First-principles data

DFT-r2SCAN gives Y2Cu7In3 (P2/m) an Y 4d electron count per atom (filled states) of 2.1, an E_F-referenced center of mass of the occupied Y 4d partial DOS of -2.17 eV, a Cu 3d electron count per atom (filled states) of 9.7, an E_F-referenced center of mass of the occupied Cu 3d partial DOS of -3.11 eV, an In 5s electron count per atom (filled states) of 1.2 and an E_F-referenced center of mass of the occupied In 5s partial DOS of -6.29 eV.
rVV10 predicts that ZrMoSe3Te (P3m1) (+1% biaxial strain in the (0001) plane, other dimensions held) has a lowest ω_opt(Γ) (< 0 if imaginary) of 16.80 1/cm.
DFT-HSE06 predicts that Al on Si's site next to O on N's site in beta-Si3N4 (P63/m) (remark: the host may rearrange around Al_Si–O_N(-2)) has a metastable (−2/−1) double acceptor level above the valence band of 4.16 eV and a metastable (−2/−1) double acceptor level below the conduction band of 1.61 eV.
r²SCAN+rVV10 with HSE06 band edges predicts that the Si(110) (Fd-3m)/B6As(10-11) (R-3m) interface has an E_v(Si) - E_v(B6As) of 1.28 eV and an E_c(Si) - E_c(B6As) of -0.997 eV.
r²SCAN with HSE06 band edges predicts that the interface between largely disordered Hf3Ru and amorphous HfO2, with 4.5 interfacial O atoms per nm² (remark: a learned potential made the glass; doubtful) has a Φ_Bp of 4.503 eV.
r²SCAN+rVV10 predicts that Tl2MgCdBr6 (R-3) has an average net Bader charge per Tl atom of 0.73 e, an average net Bader charge per Mg atom of 1.72 e, an average net Bader charge per Cd atom of 1.12 e and an average net Bader charge per Br atom of -0.72 e.
r²SCAN+rVV10 with HSE06 band edges gives a Mg interstitial in MgZnSe2 (P3m1) (in the growth limit that most favours this defect) (remark: further charges may be stable) a formation energy for E_F in the middle of the band gap of 1.05 eV.
DFT-PBEsol predicts that Mo2Co2Al (Immm) (remark: without LO-TO splitting) has a highest-frequency Γ mode without LO–TO splitting of 462 1/cm.
r²SCAN+U predicts that Ni2VBO6 (Pnma) has an EFG tensor eigenvalue V_zz for Ni of 1.68 ×10²¹ V/m², a quadrupole asymmetry parameter for nickel of 0.20, a magnitude of C_Q(Ni) of 6.60 MHz, a maximum nickel nuclear quadrupole resonance (NQR) frequency of 3.32 MHz, an EFG tensor eigenvalue V_zz for V of -6.54 ×10²¹ V/m² and a quadrupole asymmetry parameter for vanadium of 0.98.
r²SCAN with HSE06 band edges predicts that Pm on Ca's site in Sr4CaO5 (I4/m) (in the growth that favours it most) (remark: further charges may be stable) has a formation energy at the VBM for charge state +1 of -4.30 eV and a formation energy at the VBM for charge state 0 of 0.57 eV.
r²SCAN+rVV10 predicts that CsNaGa2Sb8 (Pmn21) has a shear modulus G of 16 GPa and a modulus of elasticity in tension of 40 GPa.
DFT-r2SCAN gives CsGd(CO3)2 (P-1) a shear modulus G of 23.4 GPa, a modulus of elasticity in tension of 60.7 GPa, a Poisson ratio of 0.30, a density of 4.77 g/cm3, a bulk modulus of 48.8 GPa and a universal anisotropy of 0.77.
r²SCAN+rVV10 gives GdBrCl2 (C2/m) a maximum integrated spin magnetization within an atomic sphere of 6.95 μ_B.
r²SCAN+rVV10 with HSE06 band edges gives a Sb-on-Se antisite in antimonselite (antimony selenide) (Wyckoff position 4c at (0.37, 0.25, 0.55)) an E_ZPL (electron capture, initial charge 0) of 0.83 eV, a reorganization energy for electron capture by the q = 0 defect of 0.33 eV, an avg. phonon energy (e⁻ capture at q = 0) of 14 meV, a Huang–Rhys factor S (lower bound, electron capture, q = 0) of 23.8, a classical electron capture barrier ΔE_b (initial charge 0) of 0.19 eV and a PL band maximum ħω_max for radiative capture of a CBM electron in charge state 0 of 0.50 eV.
r²SCAN + spin-orbit coupling gives C11H18O3 (P21) a magnitude of the valence-band spin splitting of 0.00 meV and a SOC-induced conduction-band spin splitting of 0.00 meV.
DFT-r2SCAN gives Sc2CoAu (P4/mmm) an elastic stiffness constant C11 of 179 GPa, an elastic stiffness constant C12 of 68.9 GPa, an elastic stiffness constant C13 of 78.2 GPa, an elastic stiffness constant C33 of 177 GPa, an elastic stiffness constant C44 of 55.3 GPa and an elastic stiffness constant C66 of 54.7 GPa.